We ran PBE+D3(BJ) on zinc tin oxide (ZnSnO2) (space group P4mm, No. 99) and found that its volume of the unit cell (4 atoms) is 67.29 Å³. When CaTaO2 (space group C2/m) is calculated with PBEsol (remark: doubtful: it relaxed to a cell whose proportions differ from the given one's by over 8%), the volume of the unit cell is 91.97 Å³ and the number of formula units Z is 2. When Te (space group Pm-3m) is calculated with PET-OMat-S (machine-learned potential), the volume of the unit cell is 32.88 Å³ and the number of atoms in the cell is 1. When CePt2Al3 (space group P6/mmm) is calculated with r2SCAN, the volume of the unit cell (Z = 1) is 107.1 Å³.